Calculated properties

We ran DFT-r2SCAN on GaCaF6 (space group Fm-3m, no. 225) and found that its interband imaginary permittivity ε″ at 0.5 eV is 6.3, its interband imaginary permittivity ε″ at 0.75 eV is 0.82, its interband imaginary permittivity ε″ at 1 eV is 0.14, its interband imaginary permittivity ε″ at 1.25 eV is 0.05, its interband imaginary permittivity ε″ at 1.5 eV is 0.01 and its interband imaginary permittivity ε″ at 2 eV is 0.00. We ran DFT-r2SCAN on Y4N3F (space group Cmmm, no. 65) and found that its elastic stiffness C11 is 263 GPa, its elastic stiffness C12 is 67.0 GPa, its elastic stiffness C13 is 86.6 GPa, its elastic stiffness C22 is 305 GPa, its elastic stiffness C23 is 69.5 GPa and its elastic stiffness C33 is 285 GPa. We ran DFT-r2SCAN on Heusler SnTiFe2 (space group Fm-3m, no. 225) and found that its mean Bader atomic volume of iron is 14.3 Å3, its mean Bader atomic volume of titanium is 10.4 Å3 and its mean Bader atomic volume of tin is 18.7 Å3. When Ga3Pt4MgSr2 (space group P-4m2, no. 115) is calculated with DFT-r2SCAN, the density of states at the Fermi level with spin-orbit coupling is 0.41 per eV per atom. We ran DFT-r2SCAN on La2CaSi2 (space group P4/mbm, no. 127) and found that its E_form is -0.75 eV/atom. We ran DFT-r2SCAN on Rh5B4 (space group P63/mmc, no. 194) (remark: metallic, and in good metals electrons carry most of the heat) and found that its Pugh's ratio B/G is 2.93, its P-wave velocity VP is 6.40 km/s, its shear-wave speed cs is 3.10 km/s, its vm is 3.48 km/s, its Debye temperature (ΘD) is 470 K and its glass limit of κ_lat is 1.4 W/(m K). We ran DFT-r2SCAN on Ru2MoW3 (space group P4/mmm, no. 123) and found that its product of resistivity and electron mean free path along the c direction is 7.817 10⁻¹⁶ Ω m². We ran DFT-r2SCAN on Ba4InIrO8 (space group Cmmm) and found that its F_vib(50 K) is 48 meV per atom, its F_vib(100 K) is 45 meV per atom, its F_vib(200 K) is 30 meV per atom, its F_vib(298 K) is 5 meV per atom, its F_vib(600 K) is -108 meV per atom and its F_vib(1000 K) is -316 meV per atom. We ran DFT-r2SCAN on Y2TbLi3S6 (space group C2/m, no. 12) and found that its electron band mass is 0.49 m_e. We ran DFT-r2SCAN on Be2RbPH2 (space group Cmcm, no. 63) (600 K) and found that its lattice thermal conductivity (kL) is 2.6 W/(m K), its isotopically pure lattice thermal conductivity is 2.6 W/(m K), its lattice thermal conductivity of a polycrystal with 100 nm grains is 2.3 W/(m K), its lattice thermal diffusivity αL is 1.3 mm²/s, its CV/V is 2.06 MJ/(m³ K) and its heat-capacity-weighted anharmonic phonon linewidth as a percentage of frequency is 6.3. When TaTiCoIn (space group P4mm) is calculated with PBEsol+DMFT, the largest lasting magnetic moment of any d shell in the paramagnetic regime is 0.435 Bohr magnetons, the max. instantaneous d moment is 1.655 Bohr magnetons and the quasi-particle mass in units of the bare band mass is 1.502. We ran r2SCAN+rVV10 shifted to the HSE06 gap on HfSnS3 (space group Pnma) and found that its theoretical onset–gap separation (E_onset − E_gap) is 0.49 eV, its direct-transition absorption onset at α = 10 × 10⁴ cm⁻¹ is 2.92 eV, its 589 nm absorption coefficient due to k-conserving transitions is 0.80 per μm and its maximum theoretical PV efficiency for a 0.5-micrometer-thick absorber (direct absorption only) is 17.2 %. We ran DD-RSH-CAM on Ga-site Si in AlGaCu2Te4 (space group I-4, no. 82) and found that its (+1/0) thermodynamic transition level above the valence band edge is 1.33 eV, its (+1/0) thermodynamic transition level below the conduction band edge is 0.57 eV, its (0/−1) thermodynamic transition level above the valence band edge is 1.38 eV and its (0/−1) thermodynamic transition level below the conduction band edge is 0.52 eV. When AlTi2 (space group Pnma, no. 62) is calculated with DFT-r2SCAN, the mean Bader charge on titanium atoms is 0.59 e and the mean Bader charge on aluminum atoms is -1.17 e. When Sm2MgGe2 (space group P4/mbm) is calculated with DFT-r2SCAN, the bulk modulus B is 75 GPa. When claudetite II (arsenic trioxide) (space group P21/c, no. 14) is calculated with r2SCAN+rVV10, the E_form is -1.29 eV/atom. When it is measured, the formation enthalpy is -313 kcal/mol for As4O6 (monoclinic, 298 K).